Formula  Space group  System  Functional  Mean first-shell distance R for Co–Si pairs [angstrom]  Mean first-shell distance R for Ni–Si pairs [angstrom]
MnNi0.5Co0.5Si  Pnma, orthorhombic  random substitutional alloy  r²SCAN  2.25  2.26